DFT results

GaN was studied in GFN1-xTB (tight binding), where its lowest zone-centre optic mode frequency (negative when imaginary) equals 97.18 cm-1.

Within r2SCAN+rVV10, Ima2 Ba2In2O5(100) on Pm-3m BaSnO3(100) is found to have a shortest interfacial contact distance of 1.95 Å.